Computed values

Ba3CuSb2O9 (Cc) / r2SCAN+U / modulus of the Cu atomic spin moment with SO coupling: 0.69 Bohr magnetons
BaRhPuO6 (P-31c) / r2SCAN / modulus of the Pu atomic spin moment with SO coupling: 1.21 Bohr magnetons
Y2Fe3Ir (P63/mmc) / r2SCAN / modulus of the Y atomic spin moment with SO coupling: 0.39 Bohr magnetons / modulus of the Fe atomic spin moment with SO coupling: 2.82 Bohr magnetons / modulus of the Ir atomic spin moment with SO coupling: 0.45 Bohr magnetons / total spin mag. moment incl. SO coupling: 6.84 μB per formula unit
U2PN2 (P-3m1) / r2SCAN / modulus of the U atomic spin moment with SO coupling: 1.11 Bohr magnetons / total spin mag. moment incl. SO coupling: 2.68 μB per formula unit